{"compound": "trigonal CaZn2Sb2", "space_group": "P-3m1", "method": "PET-OMat-S (machine-learned potential)", "unit cell volume (5 atoms) [Å³]": 130.9}
{"compound": "rhombohedral CdSnO3", "space_group": "R3c", "method": "GGA-PBEsol", "cell volume V (hexagonal axes) [Å³]": 372.5, "number of formula units Z": 6, "volume per atom [Å³]": 12.42}
{"compound": "orthorhombic HfV2N2", "space_group": "Immm", "method": "PET-OMAD-S (machine-learned potential)", "cell volume V (Z = 2) [Å³]": 113.8}
{"compound": "tetragonal Ga2SbP", "space_group": "P-4m2", "method": "LDA", "unit cell volume [Å³]": 94.50, "number of formula units Z": 1, "volume per atom [Å³]": 23.62}
{"compound": "CuAuGa2Al2", "space_group": "P4mm", "method": "r²SCAN", "unit cell volume (6 atoms) [Å³]": 102.1, "volume per atom [Å³]": 17.02}
{"compound": "double perovskite Ba2ScNbO6", "space_group": "Fm-3m", "method": "r²SCAN", "unit-cell volume [Å³]": 559.2, "number of atoms in the cell": 40, "volume per atom [Å³]": 13.98}
{"compound": "SrPd2As2", "space_group": "I4/mmm", "method": "GGA-PBEsol", "cell volume (10 atoms) [Å³]": 194.4, "volume per atom [Å³]": 19.44}
{"compound": "triclinic Li6Mg3CrGe2O12", "space_group": "P1", "method": "r²SCAN+U", "cell volume [Å³]": 521.8, "number of atoms in the cell": 48}
{"compound": "triclinic SeICl", "space_group": "P1", "method": "SevenNet-l3i5+D3(BJ) (machine-learned potential)", "unit cell volume (Z = 2) [Å³]": 207.0, "volume per atom [Å³]": 34.50}
{"compound": "Nb2ZrPdSi4", "space_group": "Pm", "method": "rev-vdW-DF2", "cell volume V [Å³]": 129.2, "number of atoms in the cell": 8, "volume per atom [Å³]": 16.16}
{"compound": "CsGa3", "space_group": "I-4m2", "method": "GGA-PBE", "conventional cell volume [Å³]": 659.6, "number of formula units Z": 6, "volume per atom [Å³]": 27.48}
{"compound": "MoSi2-type Ti2Pd", "space_group": "I4/mmm", "method": "EAM (force field)", "cell volume V [Å³]": 103.0, "number of atoms in the cell": 6}
{"compound": "V3Nb3Pt2", "space_group": "Pmm2", "method": "HSE", "cell volume V (Z = 1) [Å³]": 123.4}
{"compound": "trigonal FeRuPd2", "space_group": "P3m1", "method": "SevenNet-l3i5 (machine-learned potential)", "volume of the unit cell [Å³]": 59.36, "number of atoms in the cell": 4, "volume per atom [Å³]": 14.84}
{"compound": "orthorhombic Sn2Pb2SSe2Te", "space_group": "Pmm2", "method": "LDA", "unit cell volume [Å³]": 219.7, "number of formula units Z": 1}
{"compound": "vacancy-ordered double perovskite Rb2HfCl6", "space_group": "Fm-3m", "method": "GGA-PBE", "conventional cell volume (36 atoms) [Å³]": 1140}
{"compound": "Nb2Fe", "space_group": "Cmcm", "method": "r²SCAN", "volume of the unit cell (Z = 4) [Å³]": 190.1, "volume per atom [Å³]": 15.84}
{"compound": "MgAu4Sn", "space_group": "F-43m", "method": "HISS+SOC", "conventional cell volume (24 atoms) [Å³]": 470.5, "volume per atom [Å³]": 19.61}
{"compound": "cubic LaH3", "method": "r²SCAN+rVV10", "cell volume [Å³]": 171.4, "number of atoms in the cell": 16}
{"compound": "trigonal In2GaAl3N6", "space_group": "P3m1", "method": "GGA-PBE", "cell volume (12 atoms) [Å³]": 150.6}
{"compound": "trigonal Ga2TeSe", "space_group": "P3m1", "method": "r²SCAN+D3(BJ)", "unit cell volume [Å³]": 438.1, "number of formula units Z": 4}
{"compound": "rhombohedral Ni4PbP10", "space_group": "R3m", "method": "GGA-PBE", "unit cell volume (hexagonal axes) [Å³]": 767.7, "number of formula units Z": 3}
{"compound": "orthorhombic BaNb3O8", "space_group": "Amm2", "method": "r²SCAN", "unit-cell volume [Å³]": 332.2, "number of formula units Z": 2}
{"compound": "tetragonal TiPt2Al", "space_group": "P4mm", "method": "WC", "cell volume V [Å³]": 62.22, "number of formula units Z": 1}